r2SCAN meta-GGA predicts that Sr2MgZn4Ge3 (P-4m2) has a convex hull distance ΔE_hull of 50 meV per atom, a cohesive energy (E_coh) of 2.69 eV atom⁻¹, a DOS(EF) of 0.21 per eV per atom, a band value of the electronic specific heat coefficient of 5.0 mJ/(mol K²) and a ρ of 5.48 g cm⁻³. r2SCAN meta-GGA predicts that Mn2CrSe4 (P1) has a convex hull distance ΔE_hull of 136 meV per atom, a cohesive energy (E_coh) of 3.59 eV atom⁻¹, a DOS(EF) of 0.10 per eV per atom, a band value of the electronic specific heat coefficient of 1.68 mJ/(mol K²) and a ρ of 4.84 g cm⁻³. r2SCAN+rVV10 predicts that Li3Sr2HgSb4 (#115) has a convex hull distance ΔE_hull of 0.0 meV per atom, a cohesive energy (E_coh) of 2.87 eV atom⁻¹, a DOS(EF) of 0.08 per eV per atom, a band value of the electronic specific heat coefficient of 1.8 mJ/(mol K²), a ρ of 5.83 g cm⁻³ and a formation energy with SOC of -0.813 eV atom⁻¹. PBEsol+DMFT predicts that ordered Hf0.5Ti0.5ZrO (#1) (at p = 3 GPa) has a linear specific heat coefficient γ of 2.385 mJ/(mol K²). PBEsol+DMFT gives Ni2AuCd (#123) a linear specific heat coefficient γ of 13.720 mJ/(mol K²). PBEsol+DMFT predicts that Sc2FePt (P4/mmm) has a linear specific heat coefficient γ of 2.456 mJ/(mol K²). r2SCAN meta-GGA gives Sc2Ni3Ge (R-3m) a convex hull distance ΔE_hull of 41 meV per atom, a cohesive energy (E_coh) of 4.94 eV atom⁻¹, a DOS(EF) of 0.50 per eV per atom, a band value of the electronic specific heat coefficient of 7.08 mJ/(mol K²) and a ρ of 6.66 g cm⁻³. r2SCAN meta-GGA gives Y2MgCu3Ge4 (#115) a convex hull distance ΔE_hull of 65 meV per atom, a cohesive energy (E_coh) of 4.22 eV atom⁻¹, a DOS(EF) of 0.25 per eV per atom, a band value of the electronic specific heat coefficient of 6.0 mJ/(mol K²) and a ρ of 6.41 g cm⁻³.